[Boltzmann equation in r2SCAN+rVV10] CrGeSe₃ (space group #148) (remark: without scattering by spins): ratio of the lattice thermal conductivity in r2SCAN with dispersion forces at 300 K in the best direction to that in the worst = 9.5, lattice thermal conductivity in its worst direction at 300 K by the Boltzmann equation in r2SCAN = 2.04 W/(m K), mean lattice thermal conductivity at 300 K by the Boltzmann equation in r2SCAN = 13.53 W/(m K)